First-principles data

When Cr3Ru3P2 (space group Pm) is calculated with PBEsol, the cell volume is 99.25 Å³, the number of formula units Z is 1 and the volume per atom is 12.41 Å³.

We ran r2SCAN on HgZn5S4Se2 (space group Cm) and found that its cell volume (24 atoms) is 517.1 Å³.

We ran PBEsol on GeC (space group Cm) and found that its cell volume (Z = 8) is 196.7 Å³.

We ran r2SCAN on Ge9N8Se2S4 (space group Pma2) and found that its cell volume (46 atoms) is 812.4 Å³.

When ε-Fe5Al8 is calculated with r2SCAN, the cell volume (Z = 4) is 683.8 Å³.

When RbSr(CO3)F (space group P-6m2) is calculated with HSE06, the cell volume (Z = 1) is 117.8 Å³.

When LaAgInGa2 (space group C2) is calculated with OFR2, the cell volume (Z = 2) is 216.5 Å³.

When NiAg2Cu4 (space group R3m) is calculated with PBEsol, the cell volume (hexagonal axes) is 269.9 Å³ and the number of atoms in the cell is 21.